Simulation summary

Experiment gives GaS (P63/mmc) a refractive index of 2.715 (at 633 nm). With r²SCAN, of the electrons alone, we obtain for beta-GaS (space group P63/mmc) a birefringence of 0.325 and a refractive index of 2.421.